DFT results

According to PBEsol, H8MnY (Fm-3m) has a cell volume V of 247.2 Å³ and a number of formula units Z of 4.